Computed values

formula, space group, system, theory, result
MgBr2, "P-3m1, #164", -, the Bethe-Salpeter equation (on r2SCAN's bands), binding energy of the lowest singlet exciton by the Bethe-Salpeter equation 0.399 eV; height of the first bright exciton above the lowest singlet 0.000 meV; total oscillator strength of the first bright exciton 1.18 per nm³; height of the lowest singlet exciton above the lowest triplet 110.4 meV
Ga2BAs2O8(AsO4), "I-4, #82", gap: G0W0, the Bethe-Salpeter equation (on r2SCAN's bands), binding energy of the lowest singlet exciton by the Bethe-Salpeter equation 1.142 eV; height of the first bright exciton above the lowest singlet 93 meV; separation of the lowest singlet from the first that isn't dark 0.000 meV; total oscillator strength of the first bright exciton 0.31 per nm³; best-polarised oscillator strength of the first bright exciton 0.5 per nm³; height of the lowest singlet exciton above the lowest triplet 386.6 meV
Rb2(N3)(OCN), "Fmm2, #42", -, the Bethe-Salpeter equation (on r2SCAN's bands), binding energy of the lowest singlet exciton by the Bethe-Salpeter equation 3.671 eV; separation of the first bright exciton from the lowest singlet 2665 meV; total oscillator strength of the first bright exciton 0.23 per nm³; best-polarised oscillator strength of the first bright exciton 0.7 per nm³; height of the lowest singlet exciton above the lowest triplet 1050.2 meV
PbUO2F6, R-3, -, the Bethe-Salpeter equation (on r2SCAN's bands), binding energy of the lowest singlet exciton by the Bethe-Salpeter equation 2.994 eV; height of the first bright exciton above the lowest singlet 2013 meV; total oscillator strength of the first bright exciton 0.89 per nm³; height of the lowest singlet exciton above the lowest triplet 563.6 meV
Sn2OF2, "P2_1/m, #11", -, the Bethe-Salpeter equation (on r2SCAN's bands), binding energy of the lowest singlet exciton by the Bethe-Salpeter equation 0.329 eV
Ge2PoO6, "P-31m, #162", -, the Bethe-Salpeter equation (on r2SCAN's bands), binding energy of the lowest singlet exciton by the Bethe-Salpeter equation 0.253 eV; height of the first bright exciton above the lowest singlet 0.000 meV; total oscillator strength of the first bright exciton 3.77 per nm³; best-polarised oscillator strength of the first bright exciton 5.6 per nm³
NaCaYF6, P3, -, the Bethe-Salpeter equation (on r2SCAN's bands), binding energy of the lowest singlet exciton by the Bethe-Salpeter equation 1.649 eV; height of the first bright exciton above the lowest singlet 0.000 meV; separation of the lowest singlet from the first that isn't dark 0.000 meV; total oscillator strength of the first bright exciton 0.13 per nm³; best-polarised oscillator strength of the first bright exciton 0.4 per nm³; height of the lowest singlet exciton above the lowest triplet 117.0 meV
SeO2, "P2_12_12_1, #19", -, the Bethe-Salpeter equation (on r2SCAN's bands), binding energy of the lowest singlet exciton by the Bethe-Salpeter equation 1.106 eV; height of the first bright exciton above the lowest singlet 112 meV; total oscillator strength of the first bright exciton 2.48 per nm³; height of the lowest singlet exciton above the lowest triplet 471.9 meV
LiGaO2, Pna21, -, the Bethe-Salpeter equation (on r2SCAN's bands), binding energy of the lowest singlet exciton by the Bethe-Salpeter equation 0.518 eV; height of the first bright exciton above the lowest singlet 0.000 meV; separation of the lowest singlet from the first that isn't dark 0.000 meV; total oscillator strength of the first bright exciton 1.35 per nm³; best-polarised oscillator strength of the first bright exciton 4.1 per nm³; height of the lowest singlet exciton above the lowest triplet 118.8 meV
Sr2FeH6, "Fm-3m, #225", -, the Bethe-Salpeter equation (on r2SCAN's bands), binding energy of the lowest singlet exciton by the Bethe-Salpeter equation 1.340 eV; height of the lowest singlet exciton above the lowest triplet 442.3 meV
Li6Zn2O5, "C2/m, #12", -, the Bethe-Salpeter equation (on r2SCAN's bands), binding energy of the lowest singlet exciton by the Bethe-Salpeter equation 0.686 eV; height of the first bright exciton above the lowest singlet 0.000 meV; total oscillator strength of the first bright exciton 1.12 per nm³; best-polarised oscillator strength of the first bright exciton 3.4 per nm³; height of the lowest singlet exciton above the lowest triplet 123.6 meV
SnBrF3, "Cmc2_1, #36", -, the Bethe-Salpeter equation (on r2SCAN's bands), binding energy of the lowest singlet exciton by the Bethe-Salpeter equation 0.884 eV; separation of the lowest singlet from the first that isn't dark 0.000 meV; height of the lowest singlet exciton above the lowest triplet 254.9 meV
AlICl4, C2/c, -, the Bethe-Salpeter equation (on r2SCAN's bands), binding energy of the lowest singlet exciton by the Bethe-Salpeter equation 1.603 eV; height of the first bright exciton above the lowest singlet 1388 meV; total oscillator strength of the first bright exciton 0.16 per nm³; best-polarised oscillator strength of the first bright exciton 0.5 per nm³; height of the lowest singlet exciton above the lowest triplet 717.1 meV
CsCuZrCl6, "R3m, #160", -, the Bethe-Salpeter equation (on r2SCAN's bands), binding energy of the lowest singlet exciton by the Bethe-Salpeter equation 1.053 eV; height of the first bright exciton above the lowest singlet 0.000 meV; total oscillator strength of the first bright exciton 0.64 per nm³; height of the lowest singlet exciton above the lowest triplet 52.9 meV
Ba2PCl, "R-3m, #166", -, the Bethe-Salpeter equation (on r2SCAN's bands), binding energy of the lowest singlet exciton by the Bethe-Salpeter equation 0.288 eV; height of the first bright exciton above the lowest singlet 11 meV; separation of the lowest singlet from the first that isn't dark 11 meV; total oscillator strength of the first bright exciton 0.64 per nm³; best-polarised oscillator strength of the first bright exciton 1.0 per nm³; height of the lowest singlet exciton above the lowest triplet 57.1 meV
Li8SnO6, R-3, -, the Bethe-Salpeter equation (on r2SCAN's bands), binding energy of the lowest singlet exciton by the Bethe-Salpeter equation 0.942 eV; height of the first bright exciton above the lowest singlet 105 meV; separation of the lowest singlet from the first that isn't dark 105 meV; total oscillator strength of the first bright exciton 3.21 per nm³; best-polarised oscillator strength of the first bright exciton 4.8 per nm³; height of the lowest singlet exciton above the lowest triplet 288.6 meV